Simulation summary

r2SCAN run on BaTeO3 in P21/c finished: highest polar LO phonon frequency = 789 cm⁻¹
r2SCAN run on tetragonal LaCuOS in P4/nmm finished: highest polar LO phonon frequency = 561 cm⁻¹
PBEsol+U run on pyrochlore Hg2Mn2SF6 (remark: has imaginary modes) finished: highest polar LO phonon frequency = 393 cm⁻¹
r2SCAN and HSE06 run on orthorhombic Eu2Si5N8 in Pmn21 (remark: has imaginary modes) finished: highest polar LO phonon frequency = 1165 cm⁻¹
r2SCAN run on body-centered orthorhombic BeH2 finished: highest polar LO phonon frequency = 2085 cm⁻¹
r2SCAN+U and HSE06 run on orthorhombic perovskite KMnF3 in Pnma finished: highest polar LO phonon frequency = 491 cm⁻¹
r2SCAN run on trigonal CdAs2O6 in P-31m finished: highest polar LO phonon frequency = 773 cm⁻¹
r2SCAN run on orthorhombic ordered Hg0.25Zn0.75S in Pmn21 finished: highest polar LO phonon frequency = 340 cm⁻¹
r2SCAN run on Li4MoO5 in P-1 finished: highest polar LO phonon frequency = 861 cm⁻¹
r2SCAN and r2SCAN+rVV10 run on Cs3SbS4 in Pnma finished: highest polar LO phonon frequency = 400 cm⁻¹
r2SCAN run on monoclinic InB3O6 in C2 finished: highest polar LO phonon frequency = 1576 cm⁻¹
r2SCAN and r2SCAN+rVV10 run on tetragonal In2Te2Se in I41md finished: highest polar LO phonon frequency = 234 cm⁻¹
r2SCAN run on trigonal YCuSe2 in P3m1 finished: highest polar LO phonon frequency = 246 cm⁻¹
r2SCAN+rVV10 and HSE06 run on NpO2F2 in R-3m finished: highest polar LO phonon frequency = 1071 cm⁻¹
r2SCAN+U+rVV10 and HSE06 run on FeC6O4Cl2·3H2O in C2/c finished: highest polar LO phonon frequency = 3675 cm⁻¹
r2SCAN+U and HSE06 run on AgW(PO4)2 in C2/m finished: highest polar LO phonon frequency = 1283 cm⁻¹
r2SCAN and r2SCAN+rVV10 run on monoclinic Ba2ZnAsN in P21/m finished: highest polar LO phonon frequency = 604 cm⁻¹
r2SCAN run on hexagonal LaSeF in P63/mmc finished: highest polar LO phonon frequency = 365 cm⁻¹
r2SCAN run on triclinic Ba3SrSb2O9 in P-1 finished: highest polar LO phonon frequency = 742 cm⁻¹
r2SCAN+U and PBEsol+U run on tetragonal PdCrSbO6 in P42nm finished: highest polar LO phonon frequency = 756 cm⁻¹
r2SCAN run on NZP-type SrTi4(PO4)6 finished: highest polar LO phonon frequency = 1236 cm⁻¹
r2SCAN run on Ca3Ti2O7 in Cmc21 finished: highest polar LO phonon frequency = 792 cm⁻¹
r2SCAN run on holmium aluminum garnet (Ho3Al5O12) finished: highest polar LO phonon frequency = 860 cm⁻¹
r2SCAN run on rhombohedral ZnGe(SO4)3 in R3c finished: highest polar LO phonon frequency = 1316 cm⁻¹